Computed values

c-boron nitride, at p = 16 GPa; GW (G0W0@PBEsol); calculated electronic band gap 6.11 eV; vs experiment: BN (cubic, F-43m) at ambient pressure: band gap 6.0 eV
Li2CN2 (I4/mmm), -1% uniaxial strain along [001]; PBE; orientationally averaged effective hole mass (harmonic average) 1.166 m0; strain energy Es 0.350 meV per atom; axial stress under uniaxial loading (tensile positive) -0.888 GPa